First-principles data

According to HSE, InAl3Ga2N6 (Cm) (remark: doubtful: it includes the strain energy of another functional's geometry) has an energy of mixing from InGa5N6 and InAl5N6 in the P31m structure of -8.190 meV/atom.